{"formula": "ZrAuGa", "case": "(11-20) film, about 9 Å thick, with Ag for the outermost Au", "xc": "DFT-PBEsol", "average nearest-neighbor distance [Å]": 2.645, "out-of-plane distance between the outermost atoms [Å]": 6.815, "nearest-neighbour distance from a substitution site to the rest of the slab [Å]": 2.559}
{"formula": "rubidium zinc cobalt oxide Rb6ZnCoO5", "sg": "Cm", "xc": "r²SCAN+U", "average electron effective mass [m0]": 0.44}
{"formula": "TiZrLa2O4N2", "sg": "P2_1", "xc": "DFT-r2SCAN", "calculated density [g/cm^3]": 6.33, "E_coh per atom [eV/atom]": 6.90}
{"formula": "TiIr2In intermetallic", "sg": "Fm-3m", "xc": "DFT-r2SCAN", "remark": "without LO-TO splitting", "highest phonon wavenumber at q = 0 (without LO–TO splitting) [1/cm]": 209}